First-principles data

| formula | space group | theory | volume per atom [Å³ per atom] |
|---|---|---|---|
| Sc2Mn5 | Cm | DFT (r2SCAN) | 16.8 |
| Ga2AlN2As | Cm | DFT-PBEsol | 14.1 |
| Bi7Fe3Ti3O21 | Cm | r²SCAN+U | 13.1 |
| Mn7Fe | Fm-3m | DFT (r2SCAN) | 10.5 |